Calculated properties

## Cu2SiS3 (space group #36)
r2SCAN+rVV10 with the gap of HSE06, with independent particles results
highest principal refractive index n_max (λ → ∞): 2.73
single-oscillator energy E0: 5.3 eV